Simulation summary

At the r²SCAN level, Pb2SnMgTe4 (space group P-1) shows a unit-cell volume (8 atoms) of 257.0 Å³. According to r²SCAN, Hg3Mn2Se2Te3 (space group C2/m) has a unit-cell volume of 521.0 Å³, a number of atoms in the cell of 20 and a volume per atom of 26.05 Å³. According to r2SCAN+rVV10, Cs2ZnSnSe4 (space group I-42m) has a unit-cell volume of 504.0 Å³, a number of atoms in the cell of 16 and a volume per atom of 31.50 Å³. According to r²SCAN, In3Au2IrY3 (space group P-62m) has a unit-cell volume (9 atoms) of 201.1 Å³ and a volume per atom of 22.34 Å³. At the HSE level, MgHgZn2Te4 (space group P3m1) shows a unit-cell volume of 254.1 Å³, a number of atoms in the cell of 8 and a volume per atom of 31.76 Å³. At the SG4 level, HgPbZn2Te4 (space group C2/m) shows a unit-cell volume (Z = 2) of 413.8 Å³ and a volume per atom of 25.86 Å³. At the MS0 level, indium(I) bromide (space group Pm-3m) shows a unit-cell volume of 63.41 Å³ and a number of formula units Z of 1. At the r²SCAN level, Al2Zn2Ti2Hf (space group C2/m) shows a unit-cell volume (28 atoms) of 455.6 Å³. At the GGA-PBEsol level, Pt12AlGa3 (space group P-42m) shows a unit-cell volume of 235.1 Å³ and a number of formula units Z of 1. At the vdW-DF3-opt1 level, SnHgTl2Te4 (space group I-42m) shows a unit-cell volume of 507.3 Å³ and a number of atoms in the cell of 16. According to r²SCAN, Cu2TaHfGe4 (space group P4mm) has a unit-cell volume of 124.5 Å³ and a number of formula units Z of 1. According to rev-vdW-DF2, SnSb2S2Te2 (space group R3m) has a unit-cell volume (hexagonal axes, 21 atoms) of 592.4 Å³. According to r²SCAN, CuSi2P2 (space group P1) has a unit-cell volume of 177.5 Å³ and a number of atoms in the cell of 10. At the GGA-PBEsol level, V2WTaGe2 (space group P4mm) shows a unit-cell volume (6 atoms) of 87.49 Å³. According to BEEF-vdW, Ga4Ir3Mn (space group Im-3m) (remark: not the ground state) has a unit-cell volume (16 atoms) of 225.0 Å³. At the GGA-PBEsol level, ZnNi2Nb (space group P4/mmm) shows a unit-cell volume of 50.61 Å³ and a number of atoms in the cell of 4. According to GGA-PBEsol, Zn4Si3GeO12 (space group Cm) has a unit-cell volume (40 atoms) of 509.0 Å³. At the GFN1-xTB (tight binding) level, rock-salt silver bromide (space group Fm-3m) shows a unit-cell volume (Z = 4) of 201.1 Å³ and a volume per atom of 25.13 Å³. At the HSE level, zinc metaphosphate (space group C2/c) shows a unit-cell volume (Z = 8) of 868.3 Å³ and a volume per atom of 12.06 Å³. According to r²SCAN, SnGe2SiO8 (space group Imm2) has a unit-cell volume of 231.3 Å³ and a number of formula units Z of 2. At the PET-OMAD-S (machine-learned potential) level, SrZn2Sn2 (space group P21/m) shows a unit-cell volume of 235.7 Å³ and a number of atoms in the cell of 10. At the PET-OMat-S (machine-learned potential) level, MnGeF6 (space group P-1) shows a unit-cell volume (8 atoms) of 111.5 Å³. According to r²SCAN, β-quartz germanium dioxide has a unit-cell volume of 147.8 Å³ and a number of formula units Z of 3. According to SCAN+rVV10, MgCa2NSb (space group P4/mmm) has a unit-cell volume of 102.7 Å³, a number of atoms in the cell of 5 and a volume per atom of 20.54 Å³.